Computed values

Crystal & Space group & Case & Theory & Remark & Result \\
\hline
TaFePb2O6 & I4mm & - & r²SCAN+U & - & enthalpy of formation -2.10 eV per atom \\
Pd8Mo & I4/mmm & +1.5% biaxial strain parallel to (001), zero out-of-plane strain & hybrid DFT (HSE06) & - & E(ε) − E(0) 8.267 meV atom⁻¹; avg. in-plane stress (+ = tension) 5.622 GPa \\
Y2O2Te & I4/mmm & interstitial Te, in the growth that favours it most & r²SCAN with HSE06 band edges & further charges may be stable & formation energy E_f of the defect with charge 0 for a Fermi level at the top of the valence band 1.91 eV \\
Zn2Au3Sr2 & Cmcm & - & DFT (r2SCAN) & - & real part ε1 of the complex permittivity for 633 nm light -9.1; imaginary permittivity ε″ at 633 nm 13 \\
HfAg3RbS4 & P-43m & - & r²SCAN+rVV10 & elastically unstable & ρ_calc 4.77 g cm⁻³ \\
Pd7MgAs2Te2 & I4/mmm & - & DFT (r2SCAN) & - & width of the hyperbolic region 0.00 eV; average imaginary part of the interband relative permittivity (800–2500 nm) 44 \\
Ir2InTe3 & P-3m1 & - & r²SCAN+rVV10 & - & number of 5s electrons per indium atom in filled states 1.4; indium 5s band centre (filled states only, Fermi level at zero) -4.98 eV; number of 5p electrons per indium atom in filled states 1.7; number of 5d electrons per iridium atom in filled states 8.2; iridium 5d band centre (filled states only, Fermi level at zero) -2.42 eV; number of 5s electrons per tellurium atom in filled states 1.8 \\
Sn2Ga2Ba & I4/mmm & - & DFT (r2SCAN) & - & position of the reflectivity dip 660 nm; minimum reflectance of the dip 54 % \\